DFT results

yttrium nickel platinum germanide Y2Ni3PtGe4 in P-4m2, #115 by DFT-r2SCAN => EFG Vzz (Y) 1.75 ×10²¹ V/m², yttrium electric field gradient (EFG) asymmetry parameter 0.16
HfVSn in P4/nmm by DFT-r2SCAN => EFG Vzz (Hf) -6.32 ×10²¹ V/m², hafnium electric field gradient (EFG) asymmetry parameter 0.00, magnitude of CQ(Hf) 515 MHz, highest Hf NQR frequency 110 MHz, EFG Vzz (V) -0.50 ×10²¹ V/m², vanadium electric field gradient (EFG) asymmetry parameter 0.00
thallium silver protactinium selenide Tl3Ag2PaSe6 in C2/m, #12 by r2SCAN+rVV10 => EFG Vzz (Ag) 0.74 ×10²¹ V/m², silver electric field gradient (EFG) asymmetry parameter 0.39
intermetallic Ca3Ag2In7 in R-3m, #166 by DFT-r2SCAN => EFG Vzz (Ag) -2.60 ×10²¹ V/m², silver electric field gradient (EFG) asymmetry parameter 0.00
AuSbO4 in Cc, #9 by DFT-r2SCAN => EFG Vzz (Sb) -19.6 ×10²¹ V/m², antimony electric field gradient (EFG) asymmetry parameter 0.74, magnitude of CQ(Sb) 257 MHz, highest Sb NQR frequency 71.0 MHz
intermetallic Y2MgPd in P4/mmm, #123 by DFT-r2SCAN => EFG Vzz (Y) 1.54 ×10²¹ V/m², yttrium electric field gradient (EFG) asymmetry parameter 0.00, EFG Vzz (Mg) 0.43 ×10²¹ V/m², magnesium electric field gradient (EFG) asymmetry parameter 0.00, magnitude of CQ(Mg) 2.09 MHz, highest Mg NQR frequency 0.626 MHz
C8H7IO2Ru in P-1 by r2SCAN+rVV10 => EFG Vzz (Ru) 10.6 ×10²¹ V/m², ruthenium electric field gradient (EFG) asymmetry parameter 0.66, magnitude of CQ(Ru) 118 MHz, highest Ru NQR frequency 33.2 MHz, EFG Vzz (I) 67.6 ×10²¹ V/m², iodine electric field gradient (EFG) asymmetry parameter 0.05
sodium lithium mercury selenide NaLiHgSe2 in C2/m, #12 by r2SCAN+rVV10 => EFG Vzz (Na) 0.69 ×10²¹ V/m², sodium electric field gradient (EFG) asymmetry parameter 0.55, magnitude of CQ(Na) 1.73 MHz, highest Na NQR frequency 0.906 MHz, EFG Vzz (Li) 0.14 ×10²¹ V/m²